Calculated properties

* Y6AsP4Bi [C2/m], +0.8% uniaxial strain along [001]: DFT-LDA computed E_g 0.00 eV
* trigonal Mo2S5TeW [P3m1], -0.5% biaxial strain in the (0001) plane: HSE06+D3(BJ) computed E_g 0.50 eV
* tetragonal CuPt2S4 [I41/amd]: hybrid DFT (HSE06) computed E_g 0.00 eV
* In3AlP2As2 [C2]: HSEsol+SOC computed E_g 1.46 eV
* TiRuNiSi3 [R3m]: DFT (r2SCAN) computed E_g 0.00 eV
* triclinic F32V15 [P-1]: hybrid DFT (HSE06) computed E_g 0.19 eV
* orthorhombic CsGdSe2TeZn [Cmcm]: hybrid DFT (HSE06) computed E_g 2.74 eV
* trigonal CdSeTe2Zn2 [P3m1]: WC (remark: doubtful: the gap is so narrow that the bands may be crossed or inverted) computed E_g 0.11 eV
* trigonal Ba3Ir2MgO9 [P-3m1]: hybrid DFT (HSE06) computed E_g 0.00 eV
* orthorhombic C3H20N4Se10 [Fmm2]: rVV10 computed E_g 1.09 eV
* hexagonal ordered Ca2NCl0.5I0.5 [P-6m2], -3% uniaxial strain along [11-20], other dimensions held: evGW@r2SCAN computed E_g 4.17 eV
* tetragonal ErMg8Sr3 [P-4m2]: DFT (PBEsol) computed E_g 0.00 eV